First-principles data

## monoclinic RhLi5O4 [C2/m, no. 12]
r2SCAN meta-GGA results
⟨d_NN⟩ (Rh site, 4-fold coordination): 1.961 Å